Crystal & Space group & Method & Result \\
\hline
Li2ScHfPd2In2 & P-4m2 & DFT-r2SCAN & Pd-site V$_{zz}$ -1.11 ×10²¹ V/m²; EFG asymmetry parameter η at the Pd site 0.71; unsigned quadrupole coupling constant (QCC) of Pd 17.7 MHz; highest nuclear quadrupole resonance frequency of palladium 4.92 MHz \\
Ta$_{4}$SiTe$_{4}$ & Pbam, no. 55 & r2SCAN+rVV10 & Si-site V$_{zz}$ 2.86 ×10²¹ V/m²; EFG asymmetry parameter η at the Si site 0.10 \\
Hg$_{2}$AsF$_{3}$ & P-1, no. 2 & r2SCAN+rVV10 & As-site V$_{zz}$ -26.0 ×10²¹ V/m²; EFG asymmetry parameter η at the As site 0.04; unsigned quadrupole coupling constant (QCC) of As 195 MHz; highest nuclear quadrupole resonance frequency of arsenic 97.8 MHz \\
Ga$_{2}$MgBr$_{8}$ & C2/c, no. 15 & r2SCAN+rVV10 & Mg-site V$_{zz}$ -0.37 ×10²¹ V/m²; EFG asymmetry parameter η at the Mg site 0.11; unsigned quadrupole coupling constant (QCC) of Mg 1.78 MHz; highest nuclear quadrupole resonance frequency of magnesium 0.533 MHz; Ga-site V$_{zz}$ -4.08 ×10²¹ V/m²; EFG asymmetry parameter η at the Ga site 0.38 \\
NaFeVSe3 & P21/m & DFT-r2SCAN & Na-site V$_{zz}$ 0.57 ×10²¹ V/m²; EFG asymmetry parameter η at the Na site 0.17; unsigned quadrupole coupling constant (QCC) of Na 1.45 MHz; highest nuclear quadrupole resonance frequency of sodium 0.726 MHz; Fe-site V$_{zz}$ -1.59 ×10²¹ V/m²; EFG asymmetry parameter η at the Fe site 0.27 \\
Mg$_{3}$SrGeN$_{4}$ & Cm, no. 8 & DFT-r2SCAN & Sr-site V$_{zz}$ -6.17 ×10²¹ V/m²; EFG asymmetry parameter η at the Sr site 0.92; unsigned quadrupole coupling constant (QCC) of Sr 45.5 MHz; highest nuclear quadrupole resonance frequency of strontium 7.03 MHz; Ge-site V$_{zz}$ -9.13 ×10²¹ V/m²; EFG asymmetry parameter η at the Ge site 0.10 \\
AlAu$_{6}$Ti & C2/m, no. 12 & DFT-r2SCAN & Ti-site V$_{zz}$ 2.00 ×10²¹ V/m²; EFG asymmetry parameter η at the Ti site 0.54; unsigned quadrupole coupling constant (QCC) of Ti 12.0 MHz; highest nuclear quadrupole resonance frequency of titanium 2.49 MHz; Al-site V$_{zz}$ 1.22 ×10²¹ V/m²; EFG asymmetry parameter η at the Al site 0.98 \\
tychite (Na$_{6}$Mg$_{2}$C$_{4}$O$_{16}$S) & - & DFT-r2SCAN & Na-site V$_{zz}$ 0.98 ×10²¹ V/m²; EFG asymmetry parameter η at the Na site 0.52; unsigned quadrupole coupling constant (QCC) of Na 2.45 MHz; highest nuclear quadrupole resonance frequency of sodium 1.28 MHz; Mg-site V$_{zz}$ 0.33 ×10²¹ V/m²; EFG asymmetry parameter η at the Mg site 0.00 \\
LuKCs$_{2}$Sb$_{2}$ & Ibam, no. 72 & r2SCAN+rVV10 & Sb-site V$_{zz}$ 5.92 ×10²¹ V/m²; EFG asymmetry parameter η at the Sb site 0.29; unsigned quadrupole coupling constant (QCC) of Sb 77.7 MHz; highest nuclear quadrupole resonance frequency of antimony 22.9 MHz \\
Ca3NiIn3Ge2 & P-62m & DFT-r2SCAN & Ca-site V$_{zz}$ -0.92 ×10²¹ V/m²; EFG asymmetry parameter η at the Ca site 0.01; unsigned quadrupole coupling constant (QCC) of Ca 0.905 MHz; highest nuclear quadrupole resonance frequency of calcium 0.194 MHz; Ni-site V$_{zz}$ 4.91 ×10²¹ V/m²; EFG asymmetry parameter η at the Ni site 0.00 \\
C$_{3}$H$_{12}$BiCl$_{3}$N$_{6}$S$_{3}$ & Cc, no. 9 & r2SCAN+rVV10 & Bi-site V$_{zz}$ -4.02 ×10²¹ V/m²; EFG asymmetry parameter η at the Bi site 0.62; unsigned quadrupole coupling constant (QCC) of Bi 41.1 MHz; highest nuclear quadrupole resonance frequency of bismuth 6.62 MHz \\
AlCo$_{5}$ & C2/m, no. 12 & DFT-r2SCAN & Al-site V$_{zz}$ 0.43 ×10²¹ V/m²; EFG asymmetry parameter η at the Al site 0.63; unsigned quadrupole coupling constant (QCC) of Al 1.54 MHz; highest nuclear quadrupole resonance frequency of aluminum 0.433 MHz \\
C16H20FeN14S2 & P-1 & r2SCAN+rVV10 & Fe-site V$_{zz}$ -1.90 ×10²¹ V/m²; EFG asymmetry parameter η at the Fe site 0.27; S-site V$_{zz}$ 21.6 ×10²¹ V/m²; EFG asymmetry parameter η at the S site 0.05; unsigned quadrupole coupling constant (QCC) of S 36.2 MHz; highest nuclear quadrupole resonance frequency of sulfur 18.1 MHz \\
YCo2AsN & Cmcm & DFT-r2SCAN & Y-site V$_{zz}$ 6.73 ×10²¹ V/m²; EFG asymmetry parameter η at the Y site 0.23; Co-site V$_{zz}$ 1.19 ×10²¹ V/m²; EFG asymmetry parameter η at the Co site 0.78; unsigned quadrupole coupling constant (QCC) of Co 12.1 MHz; highest nuclear quadrupole resonance frequency of cobalt 2.43 MHz \\
CuPd$_{3}$Mg$_{2}$ & P4/mmm, no. 123 & DFT-r2SCAN & Mg-site V$_{zz}$ 0.13 ×10²¹ V/m²; EFG asymmetry parameter η at the Mg site 0.00; unsigned quadrupole coupling constant (QCC) of Mg 0.615 MHz; highest nuclear quadrupole resonance frequency of magnesium 0.185 MHz; Cu-site V$_{zz}$ 1.20 ×10²¹ V/m²; EFG asymmetry parameter η at the Cu site 0.00 \\
K3GdGe3O8(OH)2 & Pnma, No. 62 & DFT-r2SCAN & Gd-site V$_{zz}$ -10.2 ×10²¹ V/m²; EFG asymmetry parameter η at the Gd site 0.56; unsigned quadrupole coupling constant (QCC) of Gd 315 MHz; highest nuclear quadrupole resonance frequency of gadolinium 165 MHz; H-site V$_{zz}$ 2.67 ×10²¹ V/m²; EFG asymmetry parameter η at the H site 0.10 \\
1T-SiTe$_{2}$ & P-3m1, no. 164 & r2SCAN+rVV10 & Si-site V$_{zz}$ 0.26 ×10²¹ V/m²; EFG asymmetry parameter η at the Si site 0.00; Te-site V$_{zz}$ -11.8 ×10²¹ V/m²; EFG asymmetry parameter η at the Te site 0.00 \\
YLaAsS & R3m, no. 160 & r2SCAN+rVV10 & La-site V$_{zz}$ -0.27 ×10²¹ V/m²; EFG asymmetry parameter η at the La site 0.00; unsigned quadrupole coupling constant (QCC) of La 1.35 MHz; highest nuclear quadrupole resonance frequency of lanthanum 0.289 MHz; Y-site V$_{zz}$ 0.74 ×10²¹ V/m²; EFG asymmetry parameter η at the Y site 0.00 \\
Sn$_{4}$AsTeSe$_{2}$ & P2/m, no. 10 & r2SCAN+rVV10 & As-site V$_{zz}$ 2.32 ×10²¹ V/m²; EFG asymmetry parameter η at the As site 0.33; unsigned quadrupole coupling constant (QCC) of As 17.4 MHz; highest nuclear quadrupole resonance frequency of arsenic 8.88 MHz; Te-site V$_{zz}$ 4.48 ×10²¹ V/m²; EFG asymmetry parameter η at the Te site 0.62 \\
Rh$_{7}$Y$_{4}$Ge$_{6}$ & Im-3m, no. 229 & DFT-r2SCAN & Y-site V$_{zz}$ 12.3 ×10²¹ V/m²; EFG asymmetry parameter η at the Y site 0.00; Ge-site V$_{zz}$ 3.92 ×10²¹ V/m²; EFG asymmetry parameter η at the Ge site 0.00; unsigned quadrupole coupling constant (QCC) of Ge 18.6 MHz; highest nuclear quadrupole resonance frequency of germanium 3.10 MHz \\
PaFr$_{2}$F$_{6}$ & P-3m1, no. 164 & DFT-r2SCAN & Fr-site V$_{zz}$ -9.04 ×10²¹ V/m²; EFG asymmetry parameter η at the Fr site 0.00; F-site V$_{zz}$ 1.14 ×10²¹ V/m²; EFG asymmetry parameter η at the F site 0.44 \\
ordered CsCd$_{0.5}$Zn$_{0.5}$P & Ibam, no. 72 & r2SCAN+rVV10 & Zn-site V$_{zz}$ 0.58 ×10²¹ V/m²; EFG asymmetry parameter η at the Zn site 0.14; unsigned quadrupole coupling constant (QCC) of Zn 1.71 MHz; highest nuclear quadrupole resonance frequency of zinc 0.510 MHz; P-site V$_{zz}$ -1.39 ×10²¹ V/m²; EFG asymmetry parameter η at the P site 0.79 \\
Ni$_{5}$Ta$_{2}$ & Ibam, no. 72 & DFT-r2SCAN & Ta-site V$_{zz}$ -16.5 ×10²¹ V/m²; EFG asymmetry parameter η at the Ta site 0.34; unsigned quadrupole coupling constant (QCC) of Ta 1265 MHz; highest nuclear quadrupole resonance frequency of tantalum 268 MHz \\
Al$_{5}$PtMg & P4/mmm, no. 123 & DFT-r2SCAN & Mg-site V$_{zz}$ 0.78 ×10²¹ V/m²; EFG asymmetry parameter η at the Mg site 0.00; unsigned quadrupole coupling constant (QCC) of Mg 3.77 MHz; highest nuclear quadrupole resonance frequency of magnesium 1.13 MHz \\
Al$_{5}$Cu$_{7}$Hf & Imm2, no. 44 & DFT-r2SCAN & Hf-site V$_{zz}$ 1.29 ×10²¹ V/m²; EFG asymmetry parameter η at the Hf site 0.78; unsigned quadrupole coupling constant (QCC) of Hf 105 MHz; highest nuclear quadrupole resonance frequency of hafnium 21.1 MHz \\
YPdTeO6 & P-31c & DFT-r2SCAN & Y-site V$_{zz}$ -3.79 ×10²¹ V/m²; EFG asymmetry parameter η at the Y site 0.79; Te-site V$_{zz}$ -4.06 ×10²¹ V/m²; EFG asymmetry parameter η at the Te site 0.55; O-site V$_{zz}$ -12.8 ×10²¹ V/m²; EFG asymmetry parameter η at the O site 0.49 \\
Pd$_{6}$Sr$_{2}$PTe & Pmmn, no. 59 & DFT-r2SCAN & Sr-site V$_{zz}$ 0.96 ×10²¹ V/m²; EFG asymmetry parameter η at the Sr site 0.15; unsigned quadrupole coupling constant (QCC) of Sr 7.05 MHz; highest nuclear quadrupole resonance frequency of strontium 1.17 MHz; P-site V$_{zz}$ -1.99 ×10²¹ V/m²; EFG asymmetry parameter η at the P site 0.45 \\
RuNbTa$_{6}$ & I4/mmm, no. 139 & DFT-r2SCAN & Nb-site V$_{zz}$ -4.98 ×10²¹ V/m²; EFG asymmetry parameter η at the Nb site 0.00; unsigned quadrupole coupling constant (QCC) of Nb 38.5 MHz; highest nuclear quadrupole resonance frequency of niobium 6.42 MHz; Ru-site V$_{zz}$ 2.68 ×10²¹ V/m²; EFG asymmetry parameter η at the Ru site 0.00 \\
CsK3H4 & I4/mmm & r2SCAN+rVV10 & Cs-site V$_{zz}$ 5.68 ×10²¹ V/m²; EFG asymmetry parameter η at the Cs site 0.00; unsigned quadrupole coupling constant (QCC) of Cs 0.471 MHz; highest nuclear quadrupole resonance frequency of cesium 0.101 MHz \\
ordered ScSe$_{0.5}$S$_{0.5}$ & R3m, no. 160 & DFT-r2SCAN & Se-site V$_{zz}$ 2.65 ×10²¹ V/m²; EFG asymmetry parameter η at the Se site 0.00; S-site V$_{zz}$ -0.95 ×10²¹ V/m²; EFG asymmetry parameter η at the S site 0.00; unsigned quadrupole coupling constant (QCC) of S 1.59 MHz; highest nuclear quadrupole resonance frequency of sulfur 0.793 MHz \\
IrCoNb & P6$_{3}$/mmc, no. 194 & DFT-r2SCAN & Nb-site V$_{zz}$ 4.75 ×10²¹ V/m²; EFG asymmetry parameter η at the Nb site 0.00; unsigned quadrupole coupling constant (QCC) of Nb 36.8 MHz; highest nuclear quadrupole resonance frequency of niobium 6.13 MHz; Co-site V$_{zz}$ 6.26 ×10²¹ V/m²; EFG asymmetry parameter η at the Co site 0.00 \\
W$_{3}$VTa$_{4}$ & Pmmm, no. 47 & DFT-r2SCAN & V-site V$_{zz}$ -0.35 ×10²¹ V/m²; EFG asymmetry parameter η at the V site 0.11; unsigned quadrupole coupling constant (QCC) of V 0.435 MHz; highest nuclear quadrupole resonance frequency of vanadium 0.093 MHz \\